Within r2SCAN, SrGeTeO$_{6}$ (space group P-31c) is found to have a high-frequency dielectric constant ε$_{∞}$ of 3.22, a lattice contribution to the permittivity ε$_{latt}$ of 5.83, a refr. index of 1.80, a birefringence of 0.155, a below-gap reflectance of 0.081 and an optical polarizability of 12.4 Å³ per formula unit.

Within r²SCAN+U+rVV10 and HSE06, FeSb2F12 (space group P-1) is found to have a high-frequency dielectric constant ε$_{∞}$ of 2.17, a lattice contribution to the permittivity ε$_{latt}$ of 2.46, a refr. index of 1.47, a birefringence of 0.005, a below-gap reflectance of 0.037 and an optical polarizability of 13.1 Å³ per formula unit.

Fe(H2PO4)3 (space group R-3c) was studied in r²SCAN+U and HSE06 (remark: has imaginary modes), where its high-frequency dielectric constant ε$_{∞}$ equals 2.28, its refr. index equals 1.51, its birefringence equals 0.003, its below-gap reflectance equals 0.041, its optical polarizability equals 19.2 Å³ per formula unit and its maximum polar-mode LO frequency ω$_{LO}$ equals 3642 cm^-1.

TiGeSe$_{4}$ (space group Cmc2$_{1}$) was studied in r²SCAN and r²SCAN+rVV10, where its high-frequency dielectric constant ε$_{∞}$ equals 10.8, its lattice contribution to the permittivity ε$_{latt}$ equals 3.43, its refr. index equals 3.28, its birefringence equals 0.815, its below-gap reflectance equals 0.284 and its optical polarizability equals 25.1 Å³ per formula unit.

Within r²SCAN and HSE06, LuCu$_{2}$O$_{4}$ (space group I4$_{1}$/a) is found to have a high-frequency dielectric constant ε$_{∞}$ of 5.97, a lattice contribution to the permittivity ε$_{latt}$ of 5.60, a refr. index of 2.44, a birefringence of 0.333, a below-gap reflectance of 0.176 and an optical polarizability of 11.0 Å³ per formula unit.

Rb2HfF6 (space group P-3m1) was studied in r2SCAN, where its high-frequency dielectric constant ε$_{∞}$ equals 2.13, its lattice contribution to the permittivity ε$_{latt}$ equals 5.42, its refr. index equals 1.46, its birefringence equals 0.017, its below-gap reflectance equals 0.035 and its optical polarizability equals 10.1 Å³ per formula unit.

AgAsO$_{2}$ (space group C2) was studied in r2SCAN, where its high-frequency dielectric constant ε$_{∞}$ equals 4.05, its lattice contribution to the permittivity ε$_{latt}$ equals 4.43, its refr. index equals 2.01, its birefringence equals 0.115, its below-gap reflectance equals 0.113 and its optical polarizability equals 8.03 Å³ per formula unit.

CaHfO3 (space group P4mm) was studied in HSE06, where its high-frequency dielectric constant ε$_{∞}$ equals 3.67, its refr. index equals 1.92, its birefringence equals 0.026, its below-gap reflectance equals 0.099 and its optical polarizability equals 7.78 Å³ per formula unit.